DFT results

Crystal  Symmetry  Functional  Result
KAgCdSeS  P1̄, #2  PBEsol  unit cell volume (10 atoms) 266.6 Å³
PbGe₄SiN₈  C2/m, #12  PET-OMat-S (machine-learned potential)  unit cell volume (28 atoms) 304.3 Å³
Sc₆Ga₂O  Fm3̄m, #225  rSCAN  unit cell volume 667.4 Å³; number of atoms in the cell 36
Eu₂Ir₂GaSn₃  Cm, #8  LDA  unit cell volume (Z = 2) 334.6 Å³
CoPt  R3̄m, #166  r2SCAN  unit cell volume (hexagonal axes) 160.4 Å³; number of formula units Z 6
InGaSb₂  P3m1, #156  PBE  unit cell volume 133.0 Å³; number of formula units Z 1; volume per atom 33.26 Å³
Sr₂Pd₄Ga₃Sn  P4̄m2, #115  r2SCAN  unit cell volume 207.2 Å³; number of formula units Z 1
Tm₅Ag₁₂In₃  R3̄m, #166  PBE  unit cell volume (hexagonal axes) 1240 Å³; number of formula units Z 3